compound & symmetry & functional & remark & result \\
\hline
Cu3Nb2O8 & P-1 & r2SCANh & - & total magnetic moment per formula unit 0.00 μB \\
PPt3Sn & P4mm & PBEsol & - & magnetic moment per formula unit 0.00 μB \\
CsCuSe3Zn2 & P42/mmc & r2SCAN+rVV10 & - & net moment per formula unit 0.00 μB \\
Ag2Ga2SeS3 & C2 & r2SCAN+rVV10 & - & magnetic moment 0.00 μB per formula unit \\
Co4FeW3 & I4/mmm & PBEsol & - & magnetic moment 0.00 μB/formula unit \\
La2Pd2O7 & Fd-3m & r2SCAN & - & net moment per formula unit 0.00 μB \\
antiperovskite Co3GaN & - & PBEsol & - & net moment 2.41 μB/formula unit \\
CuGe4MnSc2 & Amm2 & r2SCAN & another spin order may be lower & net magnetic moment per formula unit 2.22 μB \\
F6VZn & R-3m & AM05+SOC & another spin order may be lower & magnetic moment 1.00 μB per formula unit \\
F6KTi2 & Fm-3m & r2SCAN & - & magnetic moment 3.00 μB/formula unit \\
AlSe & R3m & r2SCAN+rVV10 & - & total spin moment per formula unit 0.00 μB \\
CuKPuS3 & Cmcm & r2SCAN & - & magnetic moment per formula unit 4.00 μB \\
As2La3Te & C2/m & r2SCAN & - & net moment per formula unit 0.00 μB \\
C15Mg32Sb & Im-3m & r2SCANh & - & magnetic moment 0.00 μB per formula unit \\
In2MnO8Te & Cmmm & HSE06 & other calculations of this phase find no net moment & total magnetic moment 3.0 μB per formula unit \\
PdSnTh & Pnma & r2SCAN & - & net magnetic moment 0.19 μB per formula unit \\
NaAu4In2 & I4/mmm & r2SCAN & - & total magnetic moment 0.00 μB/formula unit \\
CaPPt & P63/mmc & r2SCAN+rVV10 & - & magnetic moment 0.00 μB per formula unit \\
Mn3RbScTe5 & P21 & r2SCAN+rVV10 & - & net magnetic moment 0.00 μB per formula unit \\
Gd4O19Ru6 & I23 & r2SCAN & - & total spin moment 36.00 μB per formula unit \\
FePt & R-3m & PBEsol & - & magnetic moment 3.15 μB per formula unit \\
Bi2Mn6Ni & P-62m & BEEF-vdW & not the ground state & total magnetic moment 22.77 μB/formula unit \\
GeSTe & P21/c & r2SCAN+rVV10 & - & net moment per formula unit 0.00 μB \\
La5In3 & I4/mcm & r2SCAN & - & total magnetic moment per formula unit 1.06 μB \\